With r2SCAN+rVV10 shifted to the HSE06 gap, we obtain for As4 Ba2 Pa1 Sc1 [P2/m, monoclinic] a computed onset above band gap of 0.26 eV, an onset of direct absorption at 10 per μm of 1.31 eV, a direct absorption at 589 nm of 37 per μm and an efficiency of an ideal solar cell 0.5 μm thick by direct absorption of 9.0 %.
With r2SCAN+rVV10 shifted to the HSE06 gap, we obtain for CuPt-type InGaAs2 a computed onset above band gap of 0.07 eV, an onset of direct absorption at 10 per μm of 2.22 eV, a direct absorption at 589 nm of 7.9 per μm and an efficiency of an ideal solar cell 0.5 μm thick by direct absorption of 13.6 %.
Calculations on S4 Sn3 [C2/m, monoclinic] with r2SCAN+rVV10 shifted to the HSE06 gap yield a computed onset above band gap of 0.01 eV, an onset of direct absorption at 10 per μm of 1.59 eV, a direct absorption at 589 nm of 25 per μm and an efficiency of an ideal solar cell 0.5 μm thick by direct absorption of 23.9 %.
Calculations on Bi1 Sb1 Sr2 Zn1 [Cmc21, orthorhombic] with r2SCAN shifted to the HSE06 gap+SOC yield a computed onset above band gap of 0.16 eV, an onset of direct absorption at 10 per μm of 1.80 eV, a direct absorption at 589 nm of 19 per μm and an efficiency of an ideal solar cell 0.5 μm thick by direct absorption of 13.1 %.
With r2SCAN shifted to the HSE06 gap+SOC, we obtain for bismuth sulfide (Bi2S3) [C2/m, monoclinic] a computed onset above band gap of 0.11 eV, an onset of direct absorption at 10 per μm of 1.79 eV, a direct absorption at 589 nm of 20 per μm and an efficiency of an ideal solar cell 0.5 μm thick by direct absorption of 29.8 %.
Calculations on stannite copper magnesium tin selenide with r2SCAN shifted to the HSE06 gap yield a computed onset above band gap of 0.02 eV, an onset of direct absorption at 10 per μm of 1.85 eV, a direct absorption at 589 nm of 22 per μm and an efficiency of an ideal solar cell 0.5 μm thick by direct absorption of 30.3 %.
Calculations on F8 Rb3 Te1 [I-42m, tetragonal] with r2SCAN shifted to the HSE06 gap yield a computed onset above band gap of 0.10 eV, an onset of direct absorption at 10 per μm of 1.50 eV, a direct absorption at 589 nm of 0.00 per μm and an efficiency of an ideal solar cell 0.5 μm thick by direct absorption of 8.5 %.
With r2SCAN shifted to the HSE06 gap+SOC, we obtain for Bi1 Cl2 Cu1 S1 [Cmcm, orthorhombic] a computed onset above band gap of 0.17 eV, an onset of direct absorption at 10 per μm of 2.00 eV, a direct absorption at 589 nm of 14 per μm and an efficiency of an ideal solar cell 0.5 μm thick by direct absorption of 28.5 %.